Q: What does r2SCAN meta-GGA give for LuMn3B2 (P6/mmm, hexagonal)?
A: The unit-cell volume (6 atoms) is 71.28 Å³.

Task: estimate the RPBE result for GaInN2 (R-3m).
Answer: unit-cell volume (hexagonal axes, 12 atoms) 139.0 Å³

Q: What does rev-vdW-DF2 give for PtPdSe4 (P2_1/c, monoclinic)?
A: The unit-cell volume (Z = 2) is 267.2 Å³ and the volume per atom is 22.27 Å³.

Task: estimate the r2SCAN meta-GGA result for Ru3CdSiGe (I4/mmm, tetragonal).
Answer: unit-cell volume 338.9 Å³ and number of atoms in the cell 24

Task: estimate the r2SCAN meta-GGA result for La12Ru36Si23B (P-6m2).
Answer: unit-cell volume 1191 Å³, number of formula units Z 1 and volume per atom 16.54 Å³

Q: What does PET-OMAD-S (machine-learned potential) give for kesterite Cu2ZnSiS4?
A: The unit-cell volume (Z = 2) is 280.9 Å³.

Q: What does rev-vdW-DF2 give for YCl (R-3m)?
A: The unit-cell volume (hexagonal axes, 12 atoms) is 328.6 Å³ and the volume per atom is 27.38 Å³.

Task: estimate the DFT (PBEsol) result for CoNiAl2O6 (R3, rhombohedral).
Answer: unit-cell volume (hexagonal axes, 30 atoms) 259.1 Å³